DFT results

- trigonal TlBaVF₆ (space group P3m1): r2SCAN+U valence band effective density of states Nv at 300 K 2.1e+21 cm⁻³, ΔE to next VB (same spin) 0.02 eV, absolute energy difference between the majority- and minority-spin VBMs 1.63 eV
- orthorhombic SrPtO₃ (space group Cmcm): HSE06 ΔEf -1.5 eV/atom
- monoclinic MgSnPb₃Se₅ (space group Cm): HSE06 average volume per atom 27 Å³ per atom
- monoclinic ZnHfS₃ (space group P2₁/m), spin-unpolarized: r2SCAN+rVV10 crystallographic density Dx 5.24 g/cm³, cohesive energy Ec 4.92 eV/atom